crystal  case  functional  remark  result
Pnnm NiSb2(110) on F-43m VFeSb(110)  -  r²SCAN+rVV10 with HSE06 band edges  this method failed a lab check: a barrier's change between two metals on one substrate  electron barrier height 0.63 eV; hole barrier height 0.82 eV
ytterbium disilicide (10-11)/antimony trisulfide (100) interface  -  r²SCAN+rVV10 with HSE06 band edges  this method failed a lab check: a barrier's change between two metals on one substrate  electron barrier height 0.260 eV; hole barrier height 1.52 eV
La3Sn7 contact on InAlAs2(001)  -  r²SCAN with HSE06 band edges  this method failed its lab check  electron barrier height 0.19 eV; hole barrier height 1.17 eV
copper(111)/SrGa2Te4(110) interface, lattice match 2  -  r²SCAN+rVV10 with HSE06 band edges  this method failed a lab check: a barrier's change between two metals on one substrate  electron barrier height 0.103 eV; hole barrier height 0.744 eV
molybdenum(110)/cubic cadmium selenide (110) interface  -  r²SCAN+rVV10 with HSE06 band edges  this method failed a lab check: a barrier's change between two metals on one substrate  electron barrier height -0.365 eV; hole barrier height 1.76 eV
film of amorphous La0.9B0.1O1.5 on 4H-SiC  -  r²SCAN with hybrid band edges  a learned potential made the glass; this method failed a lab check: barrier for electrons  CBO (La0.9B0.1O1.5 relative to 4H-SiC) 0.01 eV
manganese antimonide (10-11)/CaZn2P2(0001) interface  -  r²SCAN+rVV10 with HSE06 band edges  this method failed a lab check: a barrier's change between two metals on one substrate  electron barrier height 0.80 eV; hole barrier height 0.70 eV
indium monotelluride (100)/lithium peroxide (10-12) interface  -  r²SCAN+rVV10 with HSE06 band edges  this method failed a lab check: a barrier's change between two metals on one substrate  electron barrier height 1.59 eV; hole barrier height 2.77 eV
gadolinium disilicide contact on SiGe(100)  -  r²SCAN with HSE06 band edges  4f levels left out  electron barrier height 0.61 eV; hole barrier height 0.42 eV
Ge impurity on the Si site at the interface between C54-phase TiSi2(311) and Si(111)  sheet concentration of 1.3×10¹⁴ atoms/cm²  HSE06  an idealized interface; the same calculation in r2SCAN failed its lab check  n-type SBH 0.41 eV; ΦBp 0.74 eV
ytterbium contact on Ga2AsP(110)  -  r²SCAN with HSE06 band edges  this method failed a lab check: a barrier's change between two contacts on one III–V crystal; this method failed a lab check: a barrier's change between two nitrides or other such compounds on Si or Ge  electron barrier height 1.03 eV; hole barrier height 0.77 eV
titanium aluminide (101)/Hf-terminated strontium hafnate (010)  -  r²SCAN+rVV10 with HSE06 band edges  -  electron barrier height 1.88 eV
PrCd(110)/silver metasilicate (001) interface  -  r²SCAN+rVV10 with HSE06 band edges  this method failed a lab check: a barrier's change between two metals on one substrate; 4f levels left out  electron barrier height 0.202 eV; hole barrier height 1.82 eV
pentavanadium trisilicide contact on InGaP2(110)  -  r²SCAN with HSE06 band edges  this method failed its lab check  electron barrier height 0.73 eV; hole barrier height 1.00 eV
Pnma PdSi(101) on P-4m2 InGaAs2(112) [zincblende (110)]  -  r²SCAN+rVV10 with HSE06 band edges  this method failed a lab check: a barrier's change between two metals on one substrate  electron barrier height 0.13 eV; hole barrier height 0.43 eV
zirconium(0001)/lutetium oxide (110) interface  -  r²SCAN+rVV10 with HSE06 band edges  this method failed a lab check: a barrier's change between two metals on one substrate  electron barrier height 1.18 eV; hole barrier height 4.54 eV
dimolybdenum carbide (010)/cubic carbon(110) interface, lattice match 2  -  r²SCAN+rVV10 with HSE06 band edges  this method failed a lab check: a barrier's change between two metals on one substrate  electron barrier height 4.44 eV; hole barrier height 0.869 eV
molybdenum(110)–monolayer antimonene interface  -  r²SCAN+rVV10 with HSE06 band edges  this method failed a lab check: a barrier's change between two contacts, against spectra  electron barrier height 0.834 eV; hole barrier height 0.635 eV
Fm-3m HoS(100) on R-3m RbHoS2(10-11)  -  r²SCAN+rVV10 with HSE06 band edges  this method failed a lab check: a barrier's change between two metals on one substrate; 4f levels left out  electron barrier height 0.09 eV; hole barrier height 3.07 eV
iridium(111)/sodium tantalate (001)  -  r²SCAN+rVV10 with HSE06 band edges  -  electron barrier height 0.651 eV
titanium carbide contact on germanium(100)  -  r²SCAN with HSE06 band edges  this method failed its lab check  electron barrier height 0.39 eV; hole barrier height 0.26 eV
Ni on AlP(110)  -  r²SCAN with HSE06 band edges  this method failed a lab check: a barrier's change between two contacts on one III–V crystal; this method failed a lab check: a barrier's change between two nitrides or other such compounds on Si or Ge  electron barrier height 0.751 eV; hole barrier height 1.51 eV
dizirconium silicide contact on silicon(110), with La segregated at the interface  -  r²SCAN with HSE06 band edges  this method failed its lab check  electron barrier height 0.25 eV; hole barrier height 0.87 eV
PrCd(100)/strontium peroxide (001) interface  -  r²SCAN+rVV10 with HSE06 band edges  this method failed a lab check: a barrier's change between two metals on one substrate; 4f levels left out  electron barrier height 0.33 eV; hole barrier height 4.38 eV
film of amorphous AlGaO3 on InGaAs2  -  r²SCAN with hybrid band edges  a learned potential made the glass; this method failed its lab check  CBO (AlGaO3 relative to InGaAs2) 1.327 eV; VBO (barrier for holes) 3.98 eV
nitinol contact on CdZnTe2(001)  -  r²SCAN with HSE06 band edges  this method failed its lab check  electron barrier height 0.43 eV; hole barrier height 1.05 eV
Ta(110) on HfO2(111) (baddeleyite structure)  -  r²SCAN+rVV10 with HSE06 band edges  -  electron barrier height 1.51 eV
hexagonal niobium nitride (10-11)/strontium nitride iodide (10-14) interface  -  r²SCAN+rVV10 with HSE06 band edges  this method failed a lab check: a barrier's change between two metals on one substrate  electron barrier height 0.34 eV; hole barrier height 2.46 eV
platinum silicide (101)/magnesium boron nitride (10-10) interface  -  r²SCAN+rVV10 with HSE06 band edges  this method failed a lab check: a barrier's change between two metals on one substrate  electron barrier height 1.20 eV; hole barrier height 1.38 eV
α-FeSi2 contact on silicon(111), with Ga segregated at the interface  -  r²SCAN with HSE06 band edges  this method failed its lab check  electron barrier height 0.71 eV; hole barrier height 0.41 eV
silver(110)/triclinic HZO(101) [baddeleyite (-101)] interface  -  r²SCAN+rVV10 with HSE06 band edges  this method failed a lab check: a barrier's change between two metals on one substrate  electron barrier height 1.63 eV; hole barrier height 3.74 eV
Im-3m V(110) on R-3m Ca2Pt3O8(0001)  -  r²SCAN+rVV10 with HSE06 band edges  this method failed a lab check: a barrier's change between two metals on one substrate  electron barrier height 1.04 eV; hole barrier height 1.92 eV